DFT results

| Compound | Space group | Functional | VB1–VB2 splitting in the spin channel of the VBM [eV] |
|---|---|---|---|
| GaRuSbO6 | P4_2nm | r2SCAN | 0.28 |
| Li4Fe2SiO7 | P-1 | r2SCAN+U | 0.13 |
| Na2CaRuO4 | Imma | r2SCAN | 0.00 |
| MnSn3Br6Cl2 | C2/m | r2SCAN+U+rVV10 | 0.23 |
| KHg2MnCl8 | P-1 | r2SCAN+U+rVV10 | 0.03 |
| Ba5RhBr5 | C2/m | r2SCAN+rVV10 | 0.07 |
| Cs3Mn2Br7 | I4/mmm | r2SCAN+U+rVV10 | 0.00 |
| infinite-layer SrFeO2 | P4/mmm | r2SCAN+U | 0.54 |
| LiAgCo2F8 | Cmmm | r2SCAN+U | 0.19 |
| Ce2US6 | Immm | r2SCAN | 0.02 |
| AlVAsO6 | P4_2nm | r2SCAN+U | 0.05 |
| Bi2FeGaO6 | P1 | r2SCAN+U | 0.06 |